Simulation summary

When F-site O in GaBaF$_5$ (P2$_1$2$_1$2$_1$) (4a site (0.02, 0.86, 0.0), most favorable growth conditions for the defect) is calculated with r2SCAN with HSE06 band edges, the charge-state 0 formation energy (E$_F$ at the VB maximum) is 1.79 eV and the charge-state -1 formation energy (E$_F$ at the VB maximum) is 5.38 eV. We ran r2SCAN on AgMnZr$_6$ (I4/mmm) and found that its number of electrons in occupied 4d states per Zr atom is 3.2, its mean energy of the filled zirconium 4d states measured from the Fermi level is -1.42 eV, its number of electrons in occupied 3d states per Mn atom is 5.6, its mean energy of the filled manganese 3d states measured from the Fermi level is -2.60 eV, its number of electrons in occupied 4d states per Ag atom is 9.7 and its mean energy of the filled silver 4d states measured from the Fermi level is -5.57 eV. We ran r2SCAN on SrYIn2 (P4/mmm) and found that its ω$_p$ is 4.62 eV, its v$_F$,rms is 6.61 ×10⁵ m/s, its resistivity–mean free path product (ρλ) is 16.4 ×10⁻¹⁶ Ω m², its plasma frequency along the direction where it is lowest is 4.58 eV, its largest principal plasma frequency is 4.63 eV and its figure of merit ρλ along the optimal transport axis is 15.9 ×10⁻¹⁶ Ω m². We ran r2SCAN + SOC on RhPSe (Pmn2$_1$) and found that its energy separation of the spin-split valence bands is 26 meV, its CB spin splitting is 0.00 meV and its conduction-band spin-splitting coefficient α is 0.10 eV Å. When Ni$_4$Pd$_3$Co (I4/mmm) is calculated with HISS, the net spin moment is 0.8 μB per atom. We ran r2SCAN+rVV10 on monolayer arsenene on Co(10-10) (remark: the sheet didn't stay whole) and found that its work per unit area to rigidly separate the interface is 1.92 J/m^2, its monolayer–substrate separation is 1.94 angstrom, its work function Φ of the contact is 4.80 eV and its E$_{vac}$(with sheet) − E$_{vac}$(without sheet) is -0.399 eV. We ran r2SCAN on Zn$_{12}$Ag$_3$Cu (P4/mmm) and found that its ρλ along the worst axis is 9.95 ×10⁻¹⁶ Ω m². We ran r2SCAN on La$_3$SiN$_4$F (Pnma) (temperature: 300 K) and found that its lattice thermal conductivity κ$_L$ is 2.4 W m-1 K-1, its isotopically pure lattice thermal conductivity is 2.5 W m-1 K-1, its lattice thermal conductivity κ$_L$ for 100 nm grains is 1.9 W m-1 K-1, its lattice thermal diffusivity α$_L$ is 1.1 mm²/s, its isochoric volumetric heat capacity is 2.22 MJ/(m³ K) and its C$_v$-weighted anharmonic phonon linewidth as % of frequency is 2.7. When ZnCd$_2$MgO$_4$ (Imma) is calculated with r2SCAN, the effective mass of holes in the c direction is 0.65 m0, the a-axis hole effective mass is 1.1 m0 and the hole effective mass along the b axis is 1.5 m0. We ran r2SCAN on PdIrNb (Cmcm) and found that its ω$_p$ is 4.42 eV, its v$_F$,rms is 5.63 ×10⁵ m/s, its resistivity–mean free path product (ρλ) is 14.9 ×10⁻¹⁶ Ω m², its plasma frequency along the direction where it is lowest is 2.73 eV, its largest principal plasma frequency is 5.60 eV and its figure of merit ρλ along the optimal transport axis is 9.19 ×10⁻¹⁶ Ω m². When pyrite-type cobalt phosphosulfide is calculated with PET-OMAD-S (machine-learned potential), the isotropic aggregate V$_P$ is 7.654 km s⁻¹, the transverse elastic wave velocity in the polycrystal is 4.625 km s⁻¹ and the Θ$_D$ (elastic) is 652.5 K. We ran r2SCAN on Al$_5$Pd$_2$Ca (Immm) and found that its ρλ along the worst axis is 17.8 ×10⁻¹⁶ Ω m². We ran r2SCAN on Zn$_3$Co$_2$Y$_2$ (C2/m) and found that its ρλ along the worst axis is 55.8 ×10⁻¹⁶ Ω m². When Zr2Co3Pt3 (Pmmm) is calculated with r2SCAN, the mean Bader atomic volume of zirconium is 11.7 Å³, the mean Bader atomic volume of cobalt is 12.3 Å³ and the mean Bader atomic volume of platinum is 19.1 Å³. We ran HSE06 + SOC on valence-band holes in silver hexafluoroantimonate (AgSbF$_6$) (Ia$\bar{3}$) (remark: The holes are so heavy that they may hop rather than move in bands, which the calculation assumes) and found that its maximum S²σ/τ at 300 K is 6.5 ×10¹⁰ W/(m K² s), its maximum S²σ/τ at 600 K is 5.9 ×10¹⁰ W/(m K² s) and its maximum S²σ/τ at 900 K is 5.0 ×10¹⁰ W/(m K² s). We ran r2SCAN with HSE06 band edges on interstitial H in Be4Te3Se (P-4m2) and found that its (+/-) level relative to the valence band maximum is 0.94 eV and its (+/-) level's depth below the conduction band minimum is 1.69 eV.